We ran r2SCAN on LaNPtSi [#129] and found that its electron occupation of the 5d subshell per lanthanum atom is 1.7, its La 5d-band center vs. EF (occupied states) is -3.37 eV, its electron occupation of the 4f subshell per lanthanum atom is 0.2, its La 4f-band center vs. EF (occupied states) is -2.65 eV, its electron occupation of the 5d subshell per platinum atom is 8.9 and its Pt 5d-band center vs. EF (occupied states) is -4.82 eV.
We ran r2SCAN on Gd₄O₁₂Zr₃ [#2] and found that its single-crystal elastic constant C44 is 83.3 GPa, its single-crystal elastic constant C55 is 78.5 GPa, its single-crystal elastic constant C66 is 84.2 GPa, its single-crystal elastic constant C14 is -7.4 GPa, its single-crystal elastic constant C15 is 6.0 GPa and its single-crystal elastic constant C16 is -4.0 GPa.
We ran r2SCAN on Au₂Ba₃Ga₄ [#12] and found that its electron occupation of the 5p subshell per barium atom is 6.0, its Ba 5p-band center vs. EF (occupied states) is -13.84 eV, its electron occupation of the 5d subshell per gold atom is 9.7, its Au 5d-band center vs. EF (occupied states) is -4.70 eV, its electron occupation of the 4s subshell per gallium atom is 1.4 and its Ga 4s-band center vs. EF (occupied states) is -6.16 eV.
We ran r2SCAN on rhombohedral perovskite LaNiO₃ and found that its average DOS within approximately ±0.4 eV of the Fermi level is 0.116 states/eV per atom, its spin polarisation near the Fermi level is 92.81 % and its maximum atom-resolved spin moment is 1.006 μB.
We ran r2SCAN on Al₂MnNi₂Pt₂Ti [#115] and found that its density of states at the Fermi level is 0.59 per eV per atom.
When Na2BiSbSe4 [P2/m] is calculated with r2SCAN, the lowest ω_opt(Γ) (< 0 if imaginary) is 17.05 cm⁻¹.
When Li₂O₇Os₂Sr [#139] is calculated with r2SCAN, the minimum Os–O interatomic distance is 1.88 Å, the minimum Li–O interatomic distance is 2.01 Å and the minimum Sr–O interatomic distance is 2.73 Å.
We ran r2SCAN on AuPt₂Sr₈ [#12] and found that its atomic volume is 41 Å³ per atom.
When GdBiO2I2 [P4mm] is calculated with r²SCAN+rVV10, the electron occupation of the 5d subshell per gadolinium atom is 1.4, the band center ε_5d − E_VBM of occupied Gd states is -3.27 eV, the electron occupation of the 4f subshell per gadolinium atom is 7.1, the band center ε_4f − E_VBM of occupied Gd states is -3.83 eV, the electron occupation of the 6s subshell per bismuth atom is 1.8 and the band center ε_6s − E_VBM of occupied Bi states is -8.98 eV.
We ran r2SCAN on hexagonal B₂Ta(112̄0) (7.7 Å film) and found that its work function is 4.7 eV. When B2Ta (P6/mmm) is measured, the work function is 4.09 eV (298 K).
We ran AM05 on FHHgO [#62] and found that its lowest ω_opt(Γ) (< 0 if imaginary) is 22.95 cm⁻¹.
We ran HSE06 on Zn2Cd2SSeTe2 [Amm2] and found that its calculated electronic band gap is 1.5 eV.
We ran r2SCAN on Sr2IrGa2 [C2/m] and found that its single-crystal elastic constant C11 is 57.7 GPa, its single-crystal elastic constant C12 is 31.1 GPa, its single-crystal elastic constant C13 is 28.7 GPa, its single-crystal elastic constant C22 is 73.7 GPa, its single-crystal elastic constant C23 is 48.4 GPa and its single-crystal elastic constant C33 is 91.0 GPa.
We ran r²SCAN+rVV10 on ordered Hg₀.₂₅Zn₀.₇₅Se(010) [#31] and found that its valence band maximum below the vacuum level is 5.8 eV.
When CuF₂₀Sb₂Xe₄ [#82] is calculated with r²SCAN+rVV10, the site-resolved magnetic moment (Cu) is 0.77 μB.
When O₉Sr₃W₂ [#15] is calculated with r2SCAN, the rms vibrational amplitude of strontium along a single axis at T = 298 K is 0.093 Å, the rms vibrational amplitude of tungsten along a single axis at T = 298 K is 0.063 Å and the rms vibrational amplitude of oxygen along a single axis at T = 298 K is 0.100 Å.